Calculated properties

Task: estimate the SevenNet-0 (machine-learned potential) result for HfMoN2 (P-6m2).
Answer: unit cell volume (4 atoms) 42.95 Å³ and volume per atom 10.74 Å³

Q: What does r²SCAN+rVV10 give for TaSeCl (P2_1/m)?
A: The unit cell volume is 135.1 Å³ and the number of formula units Z is 2.

Q: What does MACE-MPA-0 (machine-learned potential) give for ScAu8Ga2 (P-1)?
A: The unit cell volume (11 atoms) is 197.0 Å³.

Q: What does r2SCAN give for Cu2MgSnSe4 (I-4)?
A: The unit cell volume is 383.8 Å³ and the number of formula units Z is 2.